Q: What does r²SCAN+rVV10 give for KZn2Sb2 [I4/mmm]?
A: The density is 5.08 g/cm³, the energy above competing phases is 7 meV/atom, the cohesive energy is 2.29 eV/atom and the states at Fermi level is 0.20 per eV per atom.

Task: estimate the r²SCAN+rVV10 result for monoclinic Hf$_{2}$Sb [C2/m].
Answer: density 11.90 g/cm³, cohesive energy 5.82 eV/atom and states at Fermi level 0.42 per eV per atom

Q: What does r²SCAN+rVV10 give for CdPoO3 [R3c]?
A: The density is 8.39 g/cm³, the energy above competing phases is 28 meV/atom and the cohesive energy is 3.67 eV/atom.

Q: What does r²SCAN+rVV10 give for tetragonal LaRhP [I4$_{1}$md]?
A: The density is 7.42 g/cm³, the energy above competing phases is -86 meV/atom, the cohesive energy is 5.93 eV/atom and the states at Fermi level is 0.49 per eV per atom.

Task: estimate the r2SCAN result for tetragonal YHgSn$_{2}$ [P4/mmm].
Answer: density 8.81 g/cm³, energy above competing phases 43 meV/atom, cohesive energy 3.21 eV/atom and states at Fermi level 0.47 per eV per atom

Q: What does r2SCAN give for LaMnNi4 [P-6m2]?
A: The density is 8.06 g/cm³, the energy above competing phases is 47 meV/atom, the cohesive energy is 4.52 eV/atom and the states at Fermi level is 0.75 per eV per atom.

Q: What does r²SCAN+U give for trigonal Mn$_{4}$NCl$_{5}$ [P31m]?
A: The density is 3.19 g/cm³ and the energy above competing phases is 54 meV/atom.

Q: What does r2SCAN give for hexagonal ZrCoGa [P-62m]?
A: The density is 7.86 g/cm³, the energy above competing phases is 5 meV/atom, the cohesive energy is 4.94 eV/atom and the states at Fermi level is 0.60 per eV per atom.

Q: What does r2SCAN give for tetragonal barium manganate(VI) [I4$_{1}$/a]?
A: The density is 4.58 g/cm³, the cohesive energy is 4.95 eV/atom and the states at Fermi level is 0.36 per eV per atom.
In the lab, BaMnO4 (Pnma) shows a density of 4.85 g/cm³.

Task: estimate the r²SCAN+rVV10 result for orthorhombic ordered K$_{0.5}$Na$_{0.5}$MnO$_{2}$ [Pmmn].
Answer: density 4.16 g/cm³ and cohesive energy 4.60 eV/atom

Q: What does r²SCAN+rVV10 give for monoclinic Na$_{2}$MgSnSe$_{4}$ [P2/m]?
A: The density is 4.55 g/cm³, the energy above competing phases is 3 meV/atom and the cohesive energy is 3.37 eV/atom.

Task: estimate the r2SCAN result for monoclinic Na$_{2}$RuNbO$_{6}$ [C2/m].
Answer: density 4.92 g/cm³, cohesive energy 5.25 eV/atom and states at Fermi level 0.037 per eV per atom